Calculated properties

## orthorhombic PdCa$_{2}$F$_{6}$ (Cmce)
r2SCAN results
EFG V$_{zz}$ (Ca): -1.12 ×10²¹ V/m²
asymmetry parameter of the electric field gradient at Ca: 0.65
magnitude of e²qQ/h at the Ca site: 1.11 MHz
highest-frequency Ca NQR line: 0.227 MHz